Computed values

HSE gives α-Si2U(100) (d_slab = 7.7 Å) (remark: doubtful: it includes the strain energy of another functional's geometry) a surface energy of 1.60 J/m2.
vdW-DF2 gives the (100) surface of YNbSi (I4/mmm) (7.9 Å film) (remark: doubtful: it includes the strain energy of another functional's geometry) a surface energy of 1.60 J/m2.
r²SCAN predicts that the (10-12) surface of LaPdP (P63/mmc) (ending in PdP over 2 La) has a surface energy of 1.03 J/m2.
WC gives the (110) surface plane of rubidium aluminum oxide (RbAlO2) (I-42d) (d_slab = 11.9 Å) (remark: doubtful: it includes the strain energy of another functional's geometry) a surface energy of 1.31 J/m2.
r2SCAN+rVV10 predicts that the (010) surface plane of yttrium magnesium sulfide (Y4MgS7) (Cm) has a surface energy of 1.21 J/m2.
r²SCAN gives the (01-18) surface of Zr4Ni4GaGe2As (R3m) (no spin) (remark: may be polar) a surface energy of 1.98 J/m2.
r2SCAN+rVV10 predicts that MgPo(331) (F-43m) (remark: may be polar) has a surface energy of 0.52 J/m2.
GGA-PBEsol predicts that CLa3Sb(10-10) (P63/mmc) (d_slab = 6.0 Å) has a surface energy of 0.65 J/m2.
r2SCAN+rVV10 predicts that the (100) surface of Ba2In5P5 (Pnma) has a surface energy of 0.77 J/m2.
r²SCAN predicts that the (100) surface of Mg2CdSeS2 (Cmc21) has a surface energy of 0.48 J/m2.
r²SCAN predicts that B2Ba3N4(011) (P212121) (terminated by a half-occupied layer of Ba2N2 over Ba) has a surface energy of 0.61 J/m2.
r²SCAN predicts that the (11-21) surface plane of tantalum beryllium boride (TaBeB) (P-6m2) has a surface energy of 3.93 J/m2.